First-principles data

r²SCAN with hybrid band edges predicts that a-Zr$_{0.6}$Al$_{0.4}$O$_{1.31}$N$_{0.33}$/gallium nitride (remark: a learned potential made the glass; this method failed a lab check: barrier for electrons) has a CBO (Zr$_{0.6}$Al$_{0.4}$O$_{1.31}$N$_{0.33}$ − GaN) of 1.418 eV.
PET-OMat-S (machine-learned potential) predicts that MgHgSe$_2$ in C2/m has a volume per atom of 22.9 Å^3/atom.
r²SCAN+rVV10 predicts that Ba2BeP2 in Ibam has a band gap pressure coefficient of -75.3 meV/GPa, a calculated dE_g/d ln V of 3.35 eV, a calculated direct-gap volume deformation potential a$_V$ of 3.10 eV and a bulk modulus −V(∂P/∂V) of 44.5 GPa.
DFT (r2SCAN) gives FeGa$_2$Se$_3$S in P1 an enthalpy of formation of -0.64 eV/atom.
hybrid DFT (HSE06) predicts that Al incorporated on the Mg sublattice in MgZnSe$_2$ in Pna2$_1$ has a (+/0) CTL above the VBM of 3.08 eV and a (+/0) CTL below the CBM of 0.04 eV.
OFR2 predicts that Ti$_2$MoAu in P4/mmm has a N(E) within ~0.2 eV of E$_F$ of 0.834 states/eV per atom and a mean Fermi speed of 3.286 10⁵ m/s.
HSE06 + SOC gives CuGa2AsS2 in I-4m2 an intrinsic a-axis conductivity per unit relaxation time (σ$_a$/τ) at T = 600 K of 6.2e-05 ×10¹⁸ per Ω m s, an intrinsic a-axis conductivity per unit relaxation time (σ$_a$/τ) at T = 900 K of 0.0051 ×10¹⁸ per Ω m s, a σ$_{cc}$/τ at zero doping and T = 600 K of 5.1e-05 ×10¹⁸ per Ω m s and a σ$_{cc}$/τ at zero doping and T = 900 K of 0.0041 ×10¹⁸ per Ω m s.
vdW-DF2 predicts that B$_6$P in R$\bar{3}$m has a sound velocity, longitudinal of 13.2 km s⁻¹, a S-wave velocity V$_S$ of 8.70 km s⁻¹ and a Debye temperature of 1366 K. Experimentally, B6P (R-3m) has a Debye temperature of 1160 K (boron carbide type, from elastic constants, sound velocities).